First-principles data

According to r2SCAN+D4, Be in P6₃/mmc (remark: the same as without the splitting, since it has no polar mode) has a highest phonon at Γ with LO-TO splitting of 716 cm⁻¹.
At the r2SCAN+D3 level, rock-salt SrO in Fm-3m shows a highest phonon at Γ with LO-TO splitting of 476 cm⁻¹ and a LO phonon at Γ of 476 cm⁻¹. In the lab, it shows a zone-centre LO phonon of 487 cm⁻¹ (approximate, from high-frequency cut-off, second-order Raman).
At the revPBE level, wurtzite BeO in P63mc shows a highest phonon at Γ with LO-TO splitting of 1053 cm⁻¹. Measurements on it find a zone-centre LO phonon of 1085 cm⁻¹ (wurtzite, single crystal, A1).